DFT results

crystal, symmetry, theory, result
Ta3Ru2Pt, Pmma, r²SCAN, interband ε2 (0.5 eV) 75; interband ε2 (0.75 eV) 49; interband ε2 (1 eV) 37; interband ε2 (1.25 eV) 33; interband ε2 (1.5 eV) 31; interband ε2 (2 eV) 26
Hf2TiC3, "P-3m1, no. 164", r²SCAN, interband ε2 (0.5 eV) 27; interband ε2 (0.75 eV) 32; interband ε2 (1 eV) 25; interband ε2 (1.25 eV) 20; interband ε2 (1.5 eV) 17; interband ε2 (2 eV) 15
MgAuZn, Cmcm, r²SCAN, interband ε2 (3 eV) 8.7; interband ε2 (5 eV) 3.4
anti-rutile Ti2N, -, r²SCAN, interband ε2 (3 eV) 14; interband ε2 (5 eV) 8.0
rock salt CdTe, "Fm-3m, no. 225", r2SCAN+rVV10, interband ε2 (3 eV) 21; interband ε2 (5 eV) 8.0
Pt7SnSi2, I4/mmm, r²SCAN, interband ε2 (0.5 eV) 33; interband ε2 (0.75 eV) 43; interband ε2 (1 eV) 32; interband ε2 (1.25 eV) 29; interband ε2 (1.5 eV) 30; interband ε2 (2 eV) 24
MgAu2In, "Pmmn, no. 59", r²SCAN, interband ε2 (0.5 eV) 71; interband ε2 (0.75 eV) 53; interband ε2 (1 eV) 36; interband ε2 (1.25 eV) 27; interband ε2 (1.5 eV) 35; interband ε2 (2 eV) 23
CaYGaGe, "Amm2, no. 38", r²SCAN, interband ε2 (3 eV) 14; interband ε2 (5 eV) 8.0
Pd12ZnAl3, "P4/mmm, no. 123", r²SCAN, interband ε2 (3 eV) 12; interband ε2 (5 eV) 5.8
La2NiIrB2N2, "P-4m2, no. 115", r²SCAN, interband ε2 (3 eV) 9.5; interband ε2 (5 eV) 6.3
KIrPtGe2, I-4m2, r²SCAN, interband ε2 (0.5 eV) 15; interband ε2 (0.75 eV) 4.5; interband ε2 (1 eV) 5.2; interband ε2 (1.25 eV) 9.0; interband ε2 (1.5 eV) 15; interband ε2 (2 eV) 15
Ca3Au4Sb2, "C2/m, no. 12", r²SCAN, interband ε2 (0.5 eV) 24; interband ε2 (0.75 eV) 13; interband ε2 (1 eV) 11; interband ε2 (1.25 eV) 9.8; interband ε2 (1.5 eV) 9.4; interband ε2 (2 eV) 26
V2Rh9Ir, "P4/mmm, no. 123", r²SCAN, interband ε2 (3 eV) 20; interband ε2 (5 eV) 5.0
PtAu2Sn4, "C2/m, no. 12", r²SCAN, interband ε2 (3 eV) 13; interband ε2 (5 eV) 5.5
La2Au3Ga6, P-62m, r²SCAN, interband ε2 (0.5 eV) 68; interband ε2 (0.75 eV) 50; interband ε2 (1 eV) 35; interband ε2 (1.25 eV) 27; interband ε2 (1.5 eV) 26; interband ε2 (2 eV) 22
LaMg5Rh6, Cmmm, r²SCAN, interband ε2 (0.5 eV) 48; interband ε2 (0.75 eV) 55; interband ε2 (1 eV) 44; interband ε2 (1.25 eV) 29; interband ε2 (1.5 eV) 23; interband ε2 (2 eV) 18
Ca3Ga3Si, "C2/m, no. 12", r²SCAN, interband ε2 (0.5 eV) 39; interband ε2 (0.75 eV) 29; interband ε2 (1 eV) 25; interband ε2 (1.25 eV) 20; interband ε2 (1.5 eV) 20; interband ε2 (2 eV) 16
YCu4Ge2, "Cmmm, no. 65", r²SCAN, interband ε2 (0.5 eV) 45; interband ε2 (0.75 eV) 33; interband ε2 (1 eV) 25; interband ε2 (1.25 eV) 20; interband ε2 (1.5 eV) 13; interband ε2 (2 eV) 13
Mg8RhGa2, C2/m, r²SCAN, interband ε2 (3 eV) 12; interband ε2 (5 eV) 2.7
Mg2Au3, "Fdd2, no. 43", r²SCAN, interband ε2 (0.5 eV) 64; interband ε2 (0.75 eV) 46; interband ε2 (1 eV) 43; interband ε2 (1.25 eV) 52; interband ε2 (1.5 eV) 33; interband ε2 (2 eV) 20
Mg2Au4AlSn, "R-3m, no. 166", r²SCAN, interband ε2 (3 eV) 7.3; interband ε2 (5 eV) 3.4
Sr2PtAu, Amm2, r²SCAN, interband ε2 (0.5 eV) 3.5; interband ε2 (0.75 eV) 6.4; interband ε2 (1 eV) 9.2; interband ε2 (1.25 eV) 5.0; interband ε2 (1.5 eV) 9.3; interband ε2 (2 eV) 12
La4Te3S, R-3m, r2SCAN+rVV10, interband ε2 (3 eV) 2.5; interband ε2 (5 eV) 8.7
TaWMo2, "P4/mmm, no. 123", r²SCAN, interband ε2 (3 eV) 23; interband ε2 (5 eV) 21
Ni2AlSi3, "C2221, no. 20", r²SCAN, interband ε2 (3 eV) 21; interband ε2 (5 eV) 14
SrNi3P3, "Pm-3n, no. 223", r²SCAN, interband ε2 (3 eV) 4.3; interband ε2 (5 eV) 6.6
Mg5Rh4Ag, "P4/mmm, no. 123", r²SCAN, interband ε2 (3 eV) 7.2; interband ε2 (5 eV) 4.6
YTi2Pt9, "P4/mmm, no. 123", r²SCAN, interband ε2 (0.5 eV) 21; interband ε2 (0.75 eV) 25; interband ε2 (1 eV) 36; interband ε2 (1.25 eV) 35; interband ε2 (1.5 eV) 32; interband ε2 (2 eV) 38
Pd3PtAg3, "R-3, no. 148", r²SCAN, interband ε2 (0.5 eV) 93; interband ε2 (0.75 eV) 58; interband ε2 (1 eV) 40; interband ε2 (1.25 eV) 33; interband ε2 (1.5 eV) 27; interband ε2 (2 eV) 19
Ru2MoGa, "P4/mmm, no. 123", r²SCAN, interband ε2 (0.5 eV) 19; interband ε2 (0.75 eV) 17; interband ε2 (1 eV) 13; interband ε2 (1.25 eV) 24; interband ε2 (1.5 eV) 38; interband ε2 (2 eV) 30
Pt12In3Sb, "P4/mmm, no. 123", r²SCAN, interband ε2 (3 eV) 18; interband ε2 (5 eV) 6.9
Rh4Sn3As, "Pm, no. 6", r²SCAN, interband ε2 (0.5 eV) 21; interband ε2 (0.75 eV) 15; interband ε2 (1 eV) 20; interband ε2 (1.25 eV) 26; interband ε2 (1.5 eV) 21; interband ε2 (2 eV) 20